Calculated properties

Compound  Symmetry  Method  Volumetric mass density [g/cm³]  Average distance from each atom to its closest neighbor [Å]  Cell parameter a [Å]  Lattice parameter c [Å]  Average distance from the Hg site to its 4 nearest neighbors [Å]
lead mercury telluride PbHg3Te4  No. 160  HSE06  7.163  2.875  4.658  48.82  2.851